Computed values

Task: estimate the r2SCAN+rVV10 shifted to the HSE06 gap result for NaBaPS4 (space group P21/m).
Answer: refractive index n for 589 nm light polarised at 40° to the c axis 2.09, refractive index n along [010] at λ = 589 nm 2.12 and real part of the refractive index at 589 nm with the electric field 27° off the a axis 2.14

Task: estimate the r2SCAN shifted to the HSE06 gap + SOC result for KNaBi2Cl8 (space group P2/m, no. 10).
Answer: real part of the refractive index at 589 nm with the electric field 35° off the a axis 1.95, refractive index n along [010] at λ = 589 nm 2.08 and refractive index n for 589 nm light polarised at 38° to the c axis 2.13

Task: estimate the r2SCAN+rVV10 shifted to the HSE06 gap result for CsNaMgTe2 (space group C2/m).
Answer: real part of the refractive index at 589 nm with the electric field 3° off the a axis 2.23, refractive index at 589 nm nearly normal to the ab plane 2.26 and refractive index n along [010] at λ = 589 nm 2.27

Task: estimate the r2SCAN shifted to the HSE06 gap result for YNbCo2Sb2 (space group Pmn21).
Answer: refractive index at 589 nm for light polarized along a 5.63, refractive index n along [010] at λ = 589 nm 5.79 and refractive index n_c at 589 nm 5.98

Task: estimate the r2SCAN+rVV10 shifted to the HSE06 gap result for C4N5S3Cl3 (space group P21/m, no. 11).
Answer: refractive index n along [010] at λ = 589 nm 1.87, real part of the refractive index at 589 nm with the electric field 27° off the a axis 2.29 and refractive index n for 589 nm light polarised at 49° to the c axis 3.00

Q: What does r2SCAN+U shifted to the HSE06 gap give for NiMnTi2O6 (space group R3, no. 146)?
A: The n_⊥c (λ = 589 nm) is 2.40 and the refractive index n_c at 589 nm is 2.27.

Task: estimate the r2SCAN+rVV10 shifted to the HSE06 gap result for AuAlTe2 (space group I-42m, no. 121).
Answer: n_⊥c (λ = 589 nm) 3.30 and refractive index n_c at 589 nm 3.14

Task: estimate the r2SCAN shifted to the HSE06 gap result for YCu3S3 (space group P-31m).
Answer: n_⊥c (λ = 589 nm) 3.07 and refractive index n_c at 589 nm 3.29

Q: What does r2SCAN shifted to the HSE06 gap give for MgSO4 (space group I-4)?
A: The n_⊥c (λ = 589 nm) is 1.43 and the refractive index n_c at 589 nm is 1.42.
In experiments on MgSO4 (orthorhombic), the refractive index is 1.56 (at 589 nm, 298 K). In experiments on MgSO4 (rhombic), the refractive index is 1.56 (at 589 nm).

Q: What does r2SCAN shifted to the HSE06 gap give for LiCd2(SeO3)2(OH) (space group P21/c, no. 14)?
A: The refractive index n along [010] at λ = 589 nm is 1.85, the refractive index n for 589 nm light polarised at 25° to the c axis is 1.86 and the real part of the refractive index at 589 nm with the electric field 24° off the a axis is 1.91.

Q: What does r2SCAN shifted to the HSE06 gap give for rubidium hydrogen sulfate (space group P21/c, no. 14)?
A: The refractive index n_c at 589 nm is 1.51, the refractive index at 589 nm normal to the bc plane is 1.52 and the refractive index n along [010] at λ = 589 nm is 1.53.
Measurements on RbHSO4 (rhombic) find a refractive index of 1.473 (single value listed).

Q: What does r2SCAN shifted to the HSE06 gap give for SrAgPoF (space group P4/nmm, no. 129)?
A: The n_⊥c (λ = 589 nm) is 2.96 and the refractive index n_c at 589 nm is 2.89.